{"formula": "ZnInF3", "sg": "Pm-3m", "xc": "r2SCAN", "field gradient Vzz (Zn) [×10²¹ V/m²]": 0.00, "field gradient Vzz (In) [×10²¹ V/m²]": 0.00, "field gradient Vzz (F) [×10²¹ V/m²]": 9.15, "field gradient's asymmetry (F)": 0.00}
{"formula": "C18H26N4NiO4", "sg": "P-1", "xc": "r2SCAN+rVV10", "field gradient Vzz (Ni) [×10²¹ V/m²]": -7.52, "field gradient's asymmetry (Ni)": 0.56, "quadrupole coupling size (Ni) [MHz]": 29.5, "highest NQR line (Ni) [MHz]": 15.5}
{"formula": "Nb-Ni-Ru-Ir compound NbNiRuIr", "sg": "Pmmm", "xc": "r2SCAN", "field gradient Vzz (Nb) [×10²¹ V/m²]": 2.06, "field gradient's asymmetry (Nb)": 0.81, "quadrupole coupling size (Nb) [MHz]": 15.9, "highest NQR line (Nb) [MHz]": 2.51, "field gradient Vzz (Ni) [×10²¹ V/m²]": -1.03, "field gradient's asymmetry (Ni)": 0.28}
{"formula": "YPt2Ge (yttrium platinum germanide)", "sg": "Cmcm", "xc": "r2SCAN", "field gradient Vzz (Y) [×10²¹ V/m²]": -3.65, "field gradient's asymmetry (Y)": 0.82, "field gradient Vzz (Ge) [×10²¹ V/m²]": 3.62, "field gradient's asymmetry (Ge)": 0.50, "quadrupole coupling size (Ge) [MHz]": 17.1, "highest NQR line (Ge) [MHz]": 2.80}
{"formula": "C4H14N2O7S2Zn", "sg": "P-1", "xc": "r2SCAN+rVV10", "field gradient Vzz (Zn) [×10²¹ V/m²]": 2.17, "field gradient's asymmetry (Zn)": 0.50, "quadrupole coupling size (Zn) [MHz]": 6.40, "highest NQR line (Zn) [MHz]": 1.84}